crystal, functional, remark, result
R-3m CaCN2(01-12) on I-42d CuGaS2(110), r²SCAN+rVV10, -, work of separation 1.02 J m-2; shortest nearest-neighbor distance across the interface 2.06 Å; interface dipole (ID) -2.06 eV
P-6m2 InSe(0001) on top of P-3m1 Ge2As2Te5(0001), r²SCAN+rVV10, -, work of separation 0.284 J m-2; shortest nearest-neighbor distance across the interface 3.95 Å; interface dipole (ID) 0.139 eV
I41/amd HfSiO4(110) on top of P21/m Zn3Mo2O9(001), r²SCAN+rVV10, -, work of separation 1.03 J m-2; shortest nearest-neighbor distance across the interface 1.90 Å; interface dipole (ID) 0.370 eV
"Pm-3m NbRh3(110) on top of I41/a CaZnF4(101), coincidence cell 2", r²SCAN+rVV10, this method failed a lab check: work of separation, work of separation 1.82 J m-2
Fm-3m CdO(100) on top of Pnma SrIn2O4(001), r²SCAN+rVV10, -, work of separation 1.44 J m-2; shortest nearest-neighbor distance across the interface 2.23 Å; interface dipole (ID) -0.64 eV
Tl(0001) coating on Pb-ended tetragonal perovskite-structured PbTiO3(100), r²SCAN+rVV10, this method failed a lab check: a work of adhesion's change between two substrates, "work of separation 0.50 J m-2; min(W_sep, 2γ_metal) 0.50 J m-2; θc 86 degrees"
Pnma Ca2GeO4(100) on top of P42/mnm TiO2(101), r²SCAN+rVV10, -, work of separation 0.823 J m-2; shortest nearest-neighbor distance across the interface 1.93 Å; interface dipole (ID) -2.36 eV
Fm-3m ErAs(100) on top of Fm-3m CaS(100), r²SCAN+rVV10, this method failed a lab check: work of separation, work of separation 1.47 J m-2
Fdd2 Sr3As4(010) on Fd-3m Si(100), r²SCAN+rVV10, -, work of separation 1.29 J m-2; shortest nearest-neighbor distance across the interface 2.37 Å; interface dipole (ID) -1.59 eV
"P63/mmc MoS2(0001) on top of Fd-3m Si(110), coincidence cell 4", r²SCAN+rVV10, -, work of separation 0.289 J m-2; shortest nearest-neighbor distance across the interface 2.49 Å; interface dipole (ID) 0.0838 eV
Pm-3m CoGa(110) on top of Fm-3m PbS(100), r²SCAN+rVV10, this method failed a lab check: work of separation, work of separation 1.15 J m-2
F-43m Li2AgSb(100) on Fm-3m CaS(100), r²SCAN+rVV10, -, work of separation 0.83 J m-2; shortest nearest-neighbor distance across the interface 2.30 Å; interface dipole (ID) 0.63 eV
Pm-3n Mo3Si(100) on R-3c AlF3(01-12), r²SCAN+rVV10, this method failed a lab check: work of separation, work of separation 0.66 J m-2
"Fm-3m NiSi2(111) on P63/mmc Tb(0001), fit 3", r²SCAN+rVV10, -, work of separation 3.92 J m-2; shortest nearest-neighbor distance across the interface 2.83 Å; Φ(NiSi2) − Φ(Tb) 1.06 eV
NiAl(110) coating on rock salt-structured NbN(001), r²SCAN+rVV10, -, "work of separation 2.07 J m-2; min(W_sep, 2γ_metal) 2.07 J m-2; θc 88.1 degrees; interfacial distance 2.09 Å"
R-3m LaCuO2(01-12) on top of P63/mmc WS2(0001), r²SCAN+rVV10, -, work of separation 0.43 J m-2; shortest nearest-neighbor distance across the interface 2.98 Å; interface dipole (ID) -0.31 eV
C2/c Nb2O5(100) on R-3m GeSb2Te4(0001), r²SCAN+rVV10, -, work of separation 0.30 J m-2; shortest nearest-neighbor distance across the interface 3.12 Å; interface dipole (ID) 0.29 eV
Pm-3m SrZrO3(110) on top of R-3c NdAlO3(11-20), r²SCAN+rVV10, -, work of separation 2.10 J m-2; shortest nearest-neighbor distance across the interface 1.84 Å; interface dipole (ID) -0.95 eV
C2/m BiSe2(10-1) on top of P42/nmc Zn3P2(101), r²SCAN+rVV10, -, work of separation 0.83 J m-2; shortest nearest-neighbor distance across the interface 2.30 Å
P63mc CdSe(11-20) on top of P4/mmm TlAlF4(001), r²SCAN+rVV10, -, work of separation 0.279 J m-2; shortest nearest-neighbor distance across the interface 3.24 Å; interface dipole (ID) 0.756 eV
Pbca ZnAs(100) on top of I41/a SrZnF4(112), r²SCAN+rVV10, -, work of separation 0.703 J m-2; shortest nearest-neighbor distance across the interface 2.07 Å; interface dipole (ID) 0.778 eV
P42/nmc HfO2(001) on top of R-3c InF3(10-14), r²SCAN+rVV10, -, work of separation 2.10 J m-2; shortest nearest-neighbor distance across the interface 2.08 Å; interface dipole (ID) -1.39 eV
W(110) coating on rock salt-structured TiC(001), r²SCAN+rVV10, -, "work of separation 4.04 J m-2; min(W_sep, 2γ_metal) 4.04 J m-2; θc 88 degrees; interfacial distance 1.52 Å"
Fm-3m Co2MnGe(110) on Pm-3m PaIr3(110), r²SCAN+rVV10, -, work of separation 4.62 J m-2; shortest nearest-neighbor distance across the interface 2.51 Å; Φ(Co2MnGe) − Φ(PaIr3) 0.18 eV
"P63/mmc BN(0001) on top of Fd-3m Si(110), coincidence cell 3", r²SCAN+rVV10, -, work of separation 0.257 J m-2; shortest nearest-neighbor distance across the interface 3.36 Å; interface dipole (ID) -0.458 eV
Fm-3m CaSe(100) on top of F-43m DyNiSb(100), r²SCAN+rVV10, -, work of separation 0.89 J m-2; shortest nearest-neighbor distance across the interface 2.55 Å; interface dipole (ID) -1.03 eV
F-43m NbRuSb(110) on top of Fd-3m MgSc2S4(110), r²SCAN+rVV10, -, work of separation 1.54 J m-2; shortest nearest-neighbor distance across the interface 2.34 Å; interface dipole (ID) 0.05 eV
Immm Nb3B4(101) on top of P21/c Bi2O3(11-1), r²SCAN+rVV10, this method failed a lab check: work of separation, work of separation 2.64 J m-2
P21 HfZrO4(10-2) [ferroelectric hafnia (210)] on top of C2/c Nb2O5(100), r²SCAN+rVV10, -, work of separation 1.92 J m-2; shortest nearest-neighbor distance across the interface 1.98 Å; interface dipole (ID) -0.69 eV
Fm-3m SrO(100) on Pnma Sr2Sn(100), r²SCAN+rVV10, -, work of separation 0.681 J m-2; shortest nearest-neighbor distance across the interface 2.45 Å; interface dipole (ID) -1.18 eV
Pm-3m ZrRu(100) on top of Pbcn Rh2O3(100), r²SCAN+rVV10, this method failed a lab check: work of separation, work of separation 5.07 J m-2
R-3m Sb2Te3(0001) on top of P3121 BaZnO2(0001), r²SCAN+rVV10, -, work of separation 0.73 J m-2; shortest nearest-neighbor distance across the interface 1.94 Å; interface dipole (ID) 0.76 eV